CuAgCr₂Sn₂Se₈ (space group Imm2); r²SCAN; average distance from Ag to its 4 nearest neighbors 2.564 Å